Calculations on an O dopant on a F site in Mg3Ba2F10 (C2/m, no. 12) (Wyckoff position 4i (0.37, 0, 0.26)) with r²SCAN with HSE06 band edges yield a unpaired electrons (charge +1) of 2, a unpaired electrons (charge 0) of 1 and a unpaired electrons (charge -1) of 0.00.
Calculations on CuMg3Ba (Pm-3m, no. 221) with r2SCAN yield an interband ε2 (0.5 eV) of 22, an interband ε2 (0.75 eV) of 18, an interband ε2 (1 eV) of 19, an interband ε2 (1.25 eV) of 21, an interband ε2 (1.5 eV) of 23 and an interband ε2 (2 eV) of 22.
With SevenNet-l3i5 (machine-learned potential), we obtain for NiPt2Ti3Si3 (Cm, no. 8) an energy of formation of -0.9 eV per atom.
Calculations on ZrPaI4 (Cm, no. 8) with r²SCAN+rVV10 yield a volume of 34 Å³ per atom.
Calculations on CrScS3 (R-3, no. 148) (absolute temperature 300 K) with r2SCAN yield a lattice thermal conductivity of 9.4 W/(m K), an isotopically pure lattice thermal conductivity of 9.5 W/(m K), a lattice thermal conductivity in 100 nm grains of 5.7 W/(m K), a lattice thermal diffusivity of 4.9 mm²/s, an isochoric heat capacity of 1.93 MJ/(m³ K) and a heat capacity weighted anharmonic linewidth percent of frequency of 0.87.
Calculations on ordered ZrSe1.5S1.5 (Pm, no. 6) with r²SCAN+rVV10 shifted to the HSE06 gap yield a refractive index at 589 nm (perpendicular to the ab plane) of 3.01, a refractive index at 589 nm (along b) of 3.27 and a refractive index at 589 nm (along a) of 3.47.
Calculations on a Si dopant on a Ga site in ZnGaInO4 (P2/m, no. 10) (ordered mixed crystal) with HSE06 yield a net spin moment (charge +1) of 0 μB.
With PBEsol, we obtain for a S dopant on a Sb site (site 2 of 2) in ordered GaP0.5Sb0.5 (P3m1, no. 156) (1-in-8 replacement) (remark: doubtful) a substitution energy of -0.5 eV.
With LDA, we obtain for a neutral O vacancy in Ag3O (P-31m) (24-atom cell) a density of states within about 0.4 eV of the Fermi level of 0.161 states/eV per atom.
With LDA, we obtain for rhombohedral GaLaO3 (remark: doubtful) a hole mass (harmonic mean over directions) of 1.289 m_e.
With r²SCAN+D3(BJ), we obtain for TaS2 (R-3m, no. 166) (external pressure of 6 GPa) a reflectance at 589 nm of 42.94 %, a refractive index at 589 nm of 1.702, an extinction coefficient at 589 nm of 2.152, a refractive index at 193 nm of 2.678 and an extinction coefficient at 193 nm of 1.979.
With r2SCAN, we obtain for ordered NiGe0.25Si0.75 (P2_1/m, no. 11) a shear modulus of 84 GPa and a Young's modulus of 218 GPa.
With r2SCAN, we obtain for CrIn2TeO8 (Cmmm, no. 65) (absolute temperature 600 K) a frequency below which heat is carried (50%) of 87 cm-1 and a frequency below which heat is carried (90%) of 233 cm-1.
With r2SCAN, we obtain for SnRh2BaGe (I4mm, no. 107) a shear modulus of 37.3 GPa, a Young's modulus of 93.6 GPa, a Poisson ratio of 0.25, a density of 7.74 g/cm³, a hydrostatic bulk modulus of 55.2 GPa and a universal anisotropy index of 1.5.
With r2SCAN, we obtain for Pt5Pd5Mo2 (C2/m, no. 12) a plasma frequency of 2.72 eV, a rms Fermi velocity of 2.25 ×10⁵ m/s, a resistivity times mean free path of 17.2 ×10⁻¹⁶ Ω m², a lowest plasma frequency of 2.47 eV, a highest plasma frequency of 2.91 eV and a resistivity times mean free path along best axis of 15.3 ×10⁻¹⁶ Ω m².
With r²SCAN with spin–orbit coupling, we obtain for holes in YBiB2O6 (R-3, no. 148) a Seebeck coefficient at 300 K (doping 1e+18 per cm³) of 741 μV/K, a Seebeck coefficient at 300 K (doping 1e+19 per cm³) of 543 μV/K, a Seebeck coefficient at 300 K (doping 1e+20 per cm³) of 346 μV/K and a Seebeck coefficient at 300 K (doping 1e+21 per cm³) of 157 μV/K.